formula, space group, theory, remark, result
Mg4Mo2O9, C2/c, HSE06, -, conventional cell volume (Z = 4) 635.4 Å³
RhTe6Br3, R-3c, r2SCAN+rVV10, -, "unit cell volume (hexagonal axes, Z = 6) 1853 Å³"
SnGe7S8, Cm, r2SCAN+rVV10, -, conventional cell volume (32 atoms) 691.7 Å³
SrNiGeN, P4/nmm, PBEsol, -, unit-cell volume 127.6 Å³; number of atoms in the cell 8; volume per atom 15.95 Å³
W2Rh2CuAl3, P4mm, rMS-RPBEl, -, volume of the conventional unit cell 115.6 Å³; number of atoms in the cell 8
FeMo(SO4)3, Pc, r2SCAN, -, unit-cell volume (Z = 4) 866.3 Å³; volume per atom 12.74 Å³
UAsS, I4/mmm, PBEsol, -, unit-cell volume (12 atoms) 228.8 Å³
Sc6CoNi3Zn2, I4mm, r2SCAN, "doubtful: the cells may be in different spin or electronic states, so their differences needn't come from the stated change", volume of the conventional unit cell 393.3 Å³; number of formula units Z 2
HfPdZn2, P4/mmm, SevenNet-0 (machine-learned potential), -, unit cell volume (Z = 1) 65.65 Å³
WAsO4, C2/m, r2SCAN+rVV10, -, unit cell volume 340.3 Å³; number of atoms in the cell 24
MoTi3S8, Cmmm, r2SCAN, -, volume of the conventional unit cell (Z = 2) 464.4 Å³
TiWCu, P4/nmm, AM05, -, unit cell volume (6 atoms) 85.35 Å³